According to PBEsol, Co1 Pd7 [Fm-3m, cubic] has a lowest optical phonon at the zone centre (negative if imaginary) of 78.81 cm⁻¹.